Simulation summary

LAK gives Br5Cd2ClCs2 (I4/mmm, #139) (remark: doubtful) a harmonic average of the effective mass of holes over crystal directions of 1.201 m_e. r²SCAN gives LuAlB4 (Cmmm) a zz component of the Lu electric-field-gradient tensor in its principal axis system of -2.80 ×10²¹ V/m², a Lu-site field-gradient asymmetry parameter of 0.35, an absolute value of the nuclear quadrupole coupling constant of lutetium of 236 MHz, a highest nuclear quadrupole resonance frequency of lutetium of 50.0 MHz, a zz component of the Al electric-field-gradient tensor in its principal axis system of 0.70 ×10²¹ V/m² and an Al-site field-gradient asymmetry parameter of 0.05. a fit to the RPA's screening (on r2SCAN's bands) predicts that Hg2GeSe4 (I-42m) has a screening wave vector of 1.18 Å⁻¹. r²SCAN gives InPd2 (C2/m, #12) an electronic DOS at the Fermi energy of 0.26 per eV per atom. r2SCAN+rVV10 gives MnTe5Zn4 (Cm, #8) an energy above hull (E_hull) of 11 meV atom⁻¹, a cohesive energy per atom of 2.80 eV/atom, a crystallographic density D_x of 5.53 g/cm3 and a formation energy with SOC of -0.521 eV/atom. r²SCAN gives GeS2Sr (Pm, #6) (at 600 K) a median mean free path of heat carriers of 7.5 nm, a median group velocity of heat-carrying phonons of 2.5 km/s and a median lifetime of the phonons responsible for heat conduction of 2.7 ps. r2SCAN+rVV10 predicts that NaCl-type NpSe has an E_form of -1.7 eV/atom. r2SCAN+rVV10 gives Ag4Ba2Sb3Sn (P-4m2, #115) a plasma frequency of 2.61 eV, a root-mean-square Fermi velocity of 4.29 ×10⁵ m/s, a product of electrical resistivity ρ and carrier mean free path λ of 34.2 ×10⁻¹⁶ Ω m², a ħω_p,min of 1.57 eV, an ω_p,max of 3.00 eV and a ρ_0λ along the best axis of 26.6 ×10⁻¹⁶ Ω m². r²SCAN predicts that Nb5W4 (I4/mmm) has a shear modulus μ of 68.9 GPa, a Young's modulus of 188 GPa, a ν of 0.36, a crystallographic density D_x of 13.1 g/cm3, an incompressibility K of 229 GPa and a universal anisotropy index A^U of 0.50. r2SCAN+rVV10 predicts that C11H12N4 (C2/c, #15) has an effective electron mass at 2° to the ab-plane normal of 4.4 m_e, an effective electron mass in the b direction of 5.2 m_e and a conduction-band effective mass at 2° from the a axis of 37 m_e. r²SCAN predicts that NbNiRuZn (F-43m, #216) has a mean Bader basin volume V_Bader of Nb of 13.0 Å³, a mean Bader basin volume V_Bader of Ni of 13.1 Å³, a mean Bader basin volume V_Bader of Ru of 17.8 Å³ and a mean Bader basin volume V_Bader of Zn of 11.7 Å³. r²SCAN gives GeSc2Te4 (C2/m, #12) a vertical energy gap from the conduction band edge to the next band up of 0.55 eV, a minimum VB1–VB2 splitting over states near the VBM of 0.19 eV, an effective hole mass m_h* along the direction of smallest mass of 0.34 m_e, a highest hole effective mass in any crystal direction of 1.03 m_e, a splitting between the spin-up and spin-down valence band maxima of 0.00 eV and a VB1–VB2 splitting at the VBM of 0.38 eV. r²SCAN gives FNa3Te (Pm-3m, #221) a band-gap shift per unit pressure of 148 meV/GPa, a calculated band-gap deformation potential dE_g/d ln V of -4.87 eV, a calculated volume deformation potential of the minimum direct band gap of -4.99 eV and an incompressibility K of 33.0 GPa. r²SCAN predicts that Hg2Li3Tl (P4/mmm, #123) has a volume of 19 Å³/atom. r2SCAN+U predicts that Ba2MnO8P2 (P2_1/c, #14) (at 300 K) has a lattice thermal conductivity κ_L of 0.77 W/m·K, an isotopically pure κ_ph of 0.77 W/m·K, a lattice thermal conductivity at a grain size of 100 nm of 0.73 W/m·K, a phonon thermal diffusivity of 0.40 mm²/s and an isochoric heat capacity per unit volume of 1.96 MJ/(m³ K). r²SCAN predicts that Ag2Te (Pmmn, #59) has a zz component of the Ag electric-field-gradient tensor in its principal axis system of 4.25 ×10²¹ V/m², an Ag-site field-gradient asymmetry parameter of 0.04, a zz component of the Te electric-field-gradient tensor in its principal axis system of -11.7 ×10²¹ V/m² and a Te-site field-gradient asymmetry parameter of 0.93.